Simulation summary

| compound | space group | case | functional | remark | result | measured |
|---|---|---|---|---|---|---|
| AgNiTi₂ | P4/mmm | - | BEEF-vdW | - | electronic density of states near the Fermi level (within about 0.2 eV) 1.369 states/eV per atom; average electron speed at the Fermi level 2.691 10⁵ m/s | - |
| PdHf₂H₂ | I4/mmm | (101) slab, 6.1 Å thin film | DFT (PBEsol) | - | electronic density of states near the Fermi level (within about 0.2 eV) 0.777 states/eV per atom | - |
| AlZn₄Ag₂Si | P6̄m2 | - | HSE12s | - | electronic density of states near the Fermi level (within about 0.2 eV) 0.260 states/eV per atom | - |
| SnIn₂MnO₆ | R3 | +3% (101̄0) biaxial strain, out-of-plane dimension fixed | r²SCAN-L | - | electronic density of states near the Fermi level (within about 0.2 eV) 0.218 states/eV per atom; spin polarization near the Fermi level 97.06 %; highest spin moment of any atom 4.525 Bohr magnetons | - |
| InZnRh₂ | P4/mmm | - | DFT-LDA | - | electronic density of states near the Fermi level (within about 0.2 eV) 0.332 states/eV per atom; average electron speed at the Fermi level 5.920 10⁵ m/s | - |
| 1T-PdSe2 | P-3m1 | -2% uniaxial strain along [0001] | r2SCAN meta-GGA | - | electronic density of states near the Fermi level (within about 0.2 eV) 0.381 states/eV per atom; average electron speed at the Fermi level 5.195 10⁵ m/s; elastic strain energy 0.837 meV atom⁻¹; axial stress under uniaxial loading (tensile positive) -0.683 GPa | - |
| ZrHf₂C₃ | I4/mmm | - | r²SCAN+SOC | - | electronic density of states near the Fermi level (within about 0.2 eV) 0.120 states/eV per atom | - |
| tistarite (Ti₂O₃) | - | uniaxially strained by +1.5% along [11̄00] | SOGGA11 | - | electronic density of states near the Fermi level (within about 0.2 eV) 0.526 states/eV per atom | - |
| CrPbF₆ | R3̄ | - | MGGAC | - | electronic density of states near the Fermi level (within about 0.2 eV) 0.493 states/eV per atom; spin polarization near the Fermi level 100 %; highest spin moment of any atom 2.132 Bohr magnetons | - |
| RhPtMo₂ | Pmm2 | - | DFT (PBEsol) | - | electronic density of states near the Fermi level (within about 0.2 eV) 0.566 states/eV per atom; average electron speed at the Fermi level 5.289 10⁵ m/s; Hill-averaged shear modulus GH 168.4 GPa; Young's modulus (Voigt–Reuss–Hill average) 426.1 GPa; polarization-averaged intraband plasma energy 5.904 eV; direction-averaged ρλ 8.632 10⁻¹⁶ Ω m² | - |
| Ga₂Mg₂Ca | I4/mmm | - | HSE12s | - | electronic density of states near the Fermi level (within about 0.2 eV) 0.395 states/eV per atom | - |
| Co2AgSn4 | R-3m | - | HSE06 hybrid DFT | - | electronic density of states near the Fermi level (within about 0.2 eV) 0.379 states/eV per atom; Hill-averaged shear modulus GH 42.95 GPa; Young's modulus (Voigt–Reuss–Hill average) 112.0 GPa; C11 151.8 GPa; C12 72.50 GPa; C13 60.63 GPa | - |
| epsilon-Ti₂N | P4₂/mnm | (110) slab, 3.5 Å thin film | HSE06 hybrid DFT | - | electronic density of states near the Fermi level (within about 0.2 eV) 0.635 states/eV per atom | - |
| Ag₂Cu₃Pt | P3̄m1 | lattice parameters set to NiCu₃Ag₂ values | OFR2 | - | electronic density of states near the Fermi level (within about 0.2 eV) 0.314 states/eV per atom | - |
| V₂Ca₂S₃O₃ | Fmm2 | - | DFT-LDA | not the ground state | electronic density of states near the Fermi level (within about 0.2 eV) 0.488 states/eV per atom; spin polarization near the Fermi level 50.63 %; highest spin moment of any atom 0.737 Bohr magnetons | - |
| Ti₃Hf₂Ge₄ | P2₁/c | (010) slab, 3.4 Å thin film | DFT (PBEsol) | - | electronic density of states near the Fermi level (within about 0.2 eV) 1.200 states/eV per atom | - |
| WMoO₅ | Amm2 | - | DFT-LDA | - | electronic density of states near the Fermi level (within about 0.2 eV) 0.323 states/eV per atom | - |
| Pt₈Ir | I4/mmm | - | r²SCAN+SOC | - | electronic density of states near the Fermi level (within about 0.2 eV) 1.582 states/eV per atom | - |
| L12 Pt₃Cr | - | - | rSCAN | - | electronic density of states near the Fermi level (within about 0.2 eV) 1.260 states/eV per atom; average electron speed at the Fermi level 3.042 10⁵ m/s; spin polarization near the Fermi level 50.29 %; highest spin moment of any atom 2.976 Bohr magnetons | ordered moment 2.22 μB (for Cr, 300 K, ordered alloy) |
| Mo₂TaB₂ | P4/mbm | +2.4% (001) biaxial strain, out-of-plane dimension fixed | r²SCAN+SOC | - | electronic density of states near the Fermi level (within about 0.2 eV) 0.497 states/eV per atom; elastic strain energy 29.07 meV atom⁻¹; average in-plane normal stress (+ tensile, − compressive) 15.53 GPa | - |
| Mo₃Nb₂Ta | P4/mmm | - | r²SCAN-L | - | electronic density of states near the Fermi level (within about 0.2 eV) 0.628 states/eV per atom | - |
| FePS4 | C2/m | on the lattice of FePSe4 | rev-vdW-DF2 | - | electronic density of states near the Fermi level (within about 0.2 eV) 0.438 states/eV per atom; spin polarization near the Fermi level -84.95 %; highest spin moment of any atom 1.066 Bohr magnetons | - |
| InCu₄Lu | F4̄3m | - | TASK | - | electronic density of states near the Fermi level (within about 0.2 eV) 0.085 states/eV per atom | - |
| NiVSrAs₂ | I4̄m2 | - | DFT (PBEsol) | - | electronic density of states near the Fermi level (within about 0.2 eV) 0.498 states/eV per atom; spin polarization near the Fermi level 62.74 %; Hill-averaged shear modulus GH 35.08 GPa; Young's modulus (Voigt–Reuss–Hill average) 90.93 GPa; C11 140.5 GPa; C12 51.57 GPa | - |